At the DFT (PBE) level, monoclinic Sr2B6O11 (C2, no. 5) shows a unit cell volume of 437.0 Å³ and a number of formula units Z of 2.
At the r2SCAN+rVV10 level, BaPdAs (P213) shows a unit-cell volume of 307.6 Å³, a number of atoms in the cell of 12 and a volume per atom of 25.63 Å³.
According to DFT (PBEsol), orthorhombic Sn3Si2 (tin silicide) (Imma, no. 74) has a conventional cell volume of 565.5 Å³ and a number of formula units Z of 4.
According to OFR2, tetragonal Zr2Sn intermetallic (I4/mcm, no. 140) has a cell volume V (Z = 4) of 269.6 Å³.
According to r2SCAN meta-GGA, tetragonal Au3Zn intermetallic (P4/mmm, no. 123) has a cell volume V (4 atoms) of 66.31 Å³.
At the r2SCAN meta-GGA level, rhombohedral Mg5B4 (magnesium boride) (R-3m, no. 166) shows a unit-cell volume (hexagonal axes) of 1108 Å³, a number of formula units Z of 9 and a volume per atom of 13.68 Å³.
At the optB88-vdW level, TaWN2 (P4/mmm) shows a unit cell volume of 42.40 Å³ and a number of atoms in the cell of 4.
At the PET-OMat-S (machine-learned potential) level, trigonal Be2YTaSi2 (beryllium yttrium tantalum silicide) (P-3m1, no. 164) shows a conventional cell volume (6 atoms) of 89.23 Å³.
According to r2SCAN meta-GGA, CsRbOsO4 (I-4) has a unit cell volume of 376.2 Å³ and a number of atoms in the cell of 14.
According to rev-vdW-DF2, monoclinic OsOBrCl (C2/c, no. 15) has a unit cell volume of 319.2 Å³, a number of atoms in the cell of 16 and a volume per atom of 19.95 Å³.
According to DFT (PBEsol), tetragonal Rb2Ca2AsSb (P4mm, no. 99) has a cell volume of 221.8 Å³, a number of formula units Z of 1 and a volume per atom of 36.96 Å³.
At the r2SCAN meta-GGA level, FeCoB2 (Pmn21) shows a cell volume of 62.64 Å³, a number of formula units Z of 2 and a volume per atom of 7.830 Å³.
According to BEEF-vdW, Ti3Se5Te (P3m1) has a cell volume of 220.6 Å³ and a number of atoms in the cell of 9.
According to r2SCAN meta-GGA, VCrIrSi (F-43m) has a unit cell volume of 199.2 Å³ and a number of formula units Z of 4.
According to OFR2, hexagonal Nb2W3C2N3 (P-6m2, no. 187) has a cell volume of 105.9 Å³ and a number of atoms in the cell of 10.
According to MACE-MPA-0 (machine-learned potential), tetragonal Ir8Ni intermetallic (I4/mmm, no. 139) has a cell volume V of 254.1 Å³ and a number of formula units Z of 2.